Computed values

Cs1 N4 Na1 (No. 141) / DFT (r2SCAN) / convex hull distance ΔE_hull: 42 meV per atom / cohesive energy (E_coh): 3.63 eV/atom / total density of states (TDOS) at EF: 0.33 per eV per atom / unrenormalized Sommerfeld coefficient γ0: 4.62 mJ/(mol K²) / ρ: 3.07 g cm⁻³
Co1 Sc1 Si3 (No. 65) / DFT (r2SCAN) / convex hull distance ΔE_hull: 19 meV per atom / cohesive energy (E_coh): 5.12 eV/atom / total density of states (TDOS) at EF: 0.42 per eV per atom / unrenormalized Sommerfeld coefficient γ0: 4.95 mJ/(mol K²) / ρ: 4.15 g cm⁻³